DFT results

Task: estimate the r²SCAN result for cubic Zn$_{4}$P$_{6}$ON$_{12}$ [I-43m].
Answer: dimensionless Fröhlich hole–phonon coupling constant 2.67, polaron binding energy for holes 237 meV and average energy of the polar longitudinal-optic modes 85 meV

Task: estimate the r²SCAN result for monoclinic W$_{2}$BaTeO$_{9}$ [P2$_{1}$].
Answer: dimensionless Fröhlich hole–phonon coupling constant 6.65 and average energy of the polar longitudinal-optic modes 49 meV

Task: estimate the r²SCAN result for SrTi(PO4)2 [C2/c, monoclinic].
Answer: dimensionless Fröhlich hole–phonon coupling constant 7.13 and average energy of the polar longitudinal-optic modes 74 meV

Task: estimate the r²SCAN result for tetragonal CaSr$_{4}$O$_{5}$ [I4/m].
Answer: dimensionless Fröhlich hole–phonon coupling constant 4.50, polaron binding energy for holes 277 meV, hole effective mass including the polaron correction 5.2 mₑ and average energy of the polar longitudinal-optic modes 58 meV

Task: estimate the r²SCAN result for tetragonal URb$_{2}$O$_{4}$ [I4/mmm].
Answer: dimensionless Fröhlich hole–phonon coupling constant 5.07, polaron binding energy for holes 322 meV, hole effective mass including the polaron correction 12 mₑ and average energy of the polar longitudinal-optic modes 59 meV

Task: estimate the r²SCAN result for SrCa5S6 [C2/m].
Answer: dimensionless Fröhlich hole–phonon coupling constant 2.04, polaron binding energy for holes 87 meV, hole effective mass including the polaron correction 1.3 mₑ and average energy of the polar longitudinal-optic modes 42 meV

Task: estimate the r²SCAN+rVV10 and r²SCAN result for Cu2InAlTe4 [I-42m].
Answer: dimensionless Fröhlich hole–phonon coupling constant 0.270, polaron binding energy for holes 6.4 meV and average energy of the polar longitudinal-optic modes 24 meV

Q: What does r²SCAN+rVV10 and r²SCAN give for W2MoSe2S4 [P3m1]?
A: The dimensionless Fröhlich hole–phonon coupling constant is 0.017, the polaron binding energy for holes is 0.64 meV and the hole effective mass including the polaron correction is 0.83 mₑ.

Task: estimate the r²SCAN+rVV10 and r²SCAN result for Ce(IO3)4 [P4_2/n, tetragonal].
Answer: dimensionless Fröhlich hole–phonon coupling constant 4.18, polaron binding energy for holes 230 meV and average energy of the polar longitudinal-optic modes 52 meV

Task: estimate the r²SCAN result for monoclinic TiZr$_{4}$Pb$_{5}$O$_{15}$ [Cm].
Answer: dimensionless Fröhlich hole–phonon coupling constant 2.45, polaron binding energy for holes 155 meV, hole effective mass including the polaron correction 1.6 mₑ and average energy of the polar longitudinal-optic modes 61 meV

Q: What does r²SCAN give for monoclinic Nb$_{2}$ZrZnO$_{8}$ [P2]?
A: The dimensionless Fröhlich hole–phonon coupling constant is 4.10, the polaron binding energy for holes is 335 meV, the hole effective mass including the polaron correction is 9.4 mₑ and the average energy of the polar longitudinal-optic modes is 77 meV.